Computed values

Crystal  Space group  Case  Functional  κ_L along a [W m⁻¹ K⁻¹]  κ_lat (b axis) [W m⁻¹ K⁻¹]  c-axis lattice thermal conductivity [W m⁻¹ K⁻¹]
LiCo2O4  P2/m, No. 10  600 K  r²SCAN+U  8.8  12  2.0